First-principles data

We ran r2SCAN+rVV10 on SiSeF8 (P212121) and found that its conventional cell volume is 530.4 Å³ and its number of atoms in the cell is 40.
We ran DFT (PBEsol) on Cd2As3P (#5) and found that its unit cell volume is 285.5 Å³ and its number of formula units Z is 2.
When Sc4SiN3 (#194) is calculated with HSE06 hybrid DFT, the cell volume V (16 atoms) is 209.4 Å³.
When W3MoS8 (P-6m2) is calculated with r2SCAN+rVV10, the unit cell volume is 217.3 Å³ and the number of formula units Z is 1.
We ran r2SCAN+rVV10 on La2Te3 (Pnma) and found that its cell volume V (Z = 4) is 683.6 Å³ and its volume per atom is 34.18 Å³.
When CsAs (cesium arsenide) (#20) is calculated with r2SCAN meta-GGA, the unit-cell volume is 639.8 Å³ and the number of atoms in the cell is 16.
We ran DFT (PBEsol) on HfTiZrPd (P4mm) and found that its cell volume (4 atoms) is 73.56 Å³ and its volume per atom is 18.39 Å³.
When BiNiO4 (I41md) is calculated with r2SCAN+U+rVV10, the unit cell volume (Z = 4) is 278.4 Å³ and the volume per atom is 11.60 Å³.
When cadmium monochloride (#11) is calculated with r2SCAN+rVV10, the volume of the unit cell is 217.6 Å³ and the number of atoms in the cell is 8.
When LiZnSCl (#160) is calculated with r2SCAN meta-GGA, the conventional cell volume (hexagonal axes) is 242.4 Å³ and the number of formula units Z is 3.
We ran r2SCAN meta-GGA on the V-Au compound VAu2 (#71) (remark: doubtful: it relaxed to a cell whose proportions differ from the given one's by over 8%) and found that its unit cell volume (6 atoms) is 100.5 Å³ and its volume per atom is 16.74 Å³.
We ran DFT (PBEsol) on Au2HgSiSSe3 (Cm) and found that its volume of the conventional unit cell is 377.8 Å³, its number of formula units Z is 2 and its volume per atom is 23.61 Å³.
We ran r2SCAN+U+rVV10 on PbMn2Cl6 (lead manganese chloride) (#162) and found that its unit cell volume (9 atoms) is 228.3 Å³.
We ran r2SCAN meta-GGA on 4H-SiC (P63mc) and found that its unit cell volume is 82.56 Å³, its number of atoms in the cell is 8 and its volume per atom is 10.32 Å³.
We ran r2SCAN-L on the Al-Sc-Cd compound Al2ScCd (#139) and found that its conventional cell volume (16 atoms) is 297.2 Å³.
When tetragonal scheelite BVO (#88) is calculated with SevenNet-l3i5 (machine-learned potential), the cell volume (24 atoms) is 315.7 Å³ and the volume per atom is 13.15 Å³.
We ran r2SCAN meta-GGA on HfNiP (hafnium nickel phosphide) (#62) and found that its cell volume is 164.4 Å³, its number of formula units Z is 4 and its volume per atom is 13.70 Å³.
We ran HSE06 hybrid DFT on AgGaPH (P3m1) and found that its unit cell volume (Z = 1) is 65.88 Å³ and its volume per atom is 16.47 Å³.
When the Pt-Al compound Pt7Al (#225) is calculated with GFN1-xTB (tight binding), the unit cell volume is 521.0 Å³, the number of formula units Z is 4 and the volume per atom is 16.28 Å³.
We ran DFT (PBEsol) on tetragonal Ba122 (#139) and found that its volume of the unit cell (10 atoms) is 188.0 Å³.
We ran DFT (PBEsol) on ordered In0.25Ga0.5Al0.25Sb (#160) and found that its unit cell volume (hexagonal axes, 24 atoms) is 726.0 Å³.
When the Sr-Hg-Cd compound SrHg2Cd2 (#139) is calculated with r2SCAN+rVV10, the cell volume V is 259.0 Å³ and the number of formula units Z is 2.
When the Nb-Mo compound NbMo3 (#225) is calculated with r2SCAN meta-GGA, the unit cell volume (16 atoms) is 258.2 Å³ and the volume per atom is 16.14 Å³.
When AgTeSeCl (#14) is calculated with r2SCAN+rVV10, the unit-cell volume is 432.3 Å³ and the number of atoms in the cell is 16.